DFT results

Compound	Symmetry	Functional	Remark	Net moment [μB/formula unit]
Ag12Te5S2	P-3m1	PBE	-	0.00
AlEuCa2O5	P4mm, no. 99	r²SCAN	-	6.00
Fe2Si	P-3m1	r²SCAN	other calculations of this phase find no net moment	3.40
PdYbSb	Pnma, no. 62	r²SCAN	-	0.00
Al3GaLiP3S2	Cmc2_1, no. 36	r²SCANh	-	0.00
MgMn5O8	I-4m2	r²SCAN+rVV10	the magnetic order is undecided	5.00
La3KTe4	R-3m, no. 166	r²SCAN	-	0.00
ZnIr5Mg2B2	P4/mbm, no. 127	r²SCAN	-	0.00
CuPd2Li	P4/mmm, no. 123	r²SCAN	-	0.00
ZrK2F6	C2/c, no. 15	r²SCAN	-	0.00
Al6Ag2NiCo3	I4mm, no. 107	PBEsol+SOC	another spin order may be lower	0.98
GaRu2Mn	R-3m, no. 166	HSE06	-	0.00
Y2B7C	Pmc2_1, no. 26	r²SCAN	-	0.00
Sr2N	R-3m, no. 166	r²SCAN	-	0.00
RbCuInF6	P312	r²SCAN	another spin order may be lower	1.00
Mn2CdBr6	P-31m, no. 162	HSE06	other calculations of this phase find no net moment	10.00
MnLiF4	P2_1/c, no. 14	HSE06	other calculations of this phase find no net moment	4.00
Nb2PdSe6	C2/m, no. 12	r²SCAN+rVV10	-	0.00
MgTa2Ru3	P4/mmm	r²SCAN	-	0.00
Sn3NiK2As4	P-3m1, no. 164	r²SCAN	-	0.00
TiRhCoSn	F-43m	LDA	not the ground state	1.19
Cr2Ta	Fd-3m, no. 227	LDA	-	0.00
AuGe4	Ccce, no. 68	r²SCAN	-	0.00
GaNiMnMg	F-43m, no. 216	PBE	-	3.82